Q: What does r2SCAN+rVV10 give for Rb8I5Br3 (space group R-3m)?
A: The distance to the convex hull is 8 meV per atom, the cohesive energy is 2.95 eV atom⁻¹, the calculated density is 3.56 g cm⁻³ and the formation enthalpy with spin-orbit coupling is -1.796 eV atom⁻¹.

Q: What does r2SCAN+D3(BJ) give for Ga₂I₃Br (space group #5) (remark: doubtful: it relaxed to a cell whose proportions differ from the given one's by over 8%)?
A: The formation energy from the elements is -0.83 eV atom⁻¹.

Task: estimate the r2SCAN shifted to the HSE06 gap result for NpNa₂F₈ (space group #139).
Answer: ordinary refractive index at 589 nm 1.62 and real part of the refractive index for E ∥ c at 589 nm 1.67

Q: What does r2SCAN+U give for beta-sodium titanium(III) diphosphate?
A: The m_e* (DOS) is 10 m0, the N_c at room temperature is 8e+20 cm^-3, the gap to the next-higher conduction band in the same spin channel is 0.00 eV, the exchange splitting between the conduction band minima of the two spin channels is 0.63 eV, the hole effective mass is 16 m0 and the hole DOS mass m_dh is 8.5 m0.

Task: estimate the r2SCAN meta-GGA result for Bi₃Ba₄ (space group #220).
Answer: superconducting critical temperature T_c at μ* = 0.10 0.40 K and superconducting critical temperature T_c at μ* = 0.16 0.00 K

Task: estimate the M08-SO result for Ba2HgAs2 (space group Cmc21) (-2.4% biaxial strain in the (001) plane, other dimensions held).
Answer: calculated energy gap 1.92 eV

Task: estimate the r2SCAN meta-GGA result for Al₃Pt₁₂Nb (space group #123).
Answer: G 98.6 GPa, modulus of elasticity 261 GPa, Poisson's coefficient ν 0.33, calculated density 17.4 g cm⁻³, modulus of hydrostatic compression 250 GPa and universal anisotropic index 0.20

Task: estimate the HSE06 hybrid DFT result for RbSbCl₂F₂ (space group #13).
Answer: calculated minimum direct band gap 4.59 eV, calculated band gap with SOC 4.50 eV and calculated lowest direct bandgap including spin-orbit interaction 4.53 eV

Q: What does HSE06 + SOC give for electron transport in CuK₂P (space group #63)?
A: The thermoelectric power at room temperature and a carrier density of 1e+18 cm⁻³ is -400 uV/K, the thermoelectric power at room temperature and a carrier density of 1e+19 cm⁻³ is -211 uV/K and the thermoelectric power at room temperature and a carrier density of 1e+20 cm⁻³ is -68 uV/K.

Task: estimate the r2SCAN+rVV10 result for Ti₃Pb₂O₈ (space group #12).
Answer: formation energy from the elements -2.74 eV atom⁻¹

Task: estimate the r2SCAN meta-GGA result for a (110)-oriented WNa₅O₄N surface (space group #36) (terminated by NaO over NaO and NaWO, from the bulk band edges).
Answer: surface electron affinity (EA) 0.94 eV

Task: estimate the r2SCAN meta-GGA result for Ni₂MgP (space group #63).
Answer: unscreened Drude plasma energy 4.51 eV, unscreened plasma energy (minimum over polarisation directions) 4.17 eV, lowest volume plasmon energy E_p 18.90 eV, solar absorptance of an opaque sample 45 %, light transmittance τ_v of a 10 nm layer 30 % and width of the hyperbolic frequency range 0.00 eV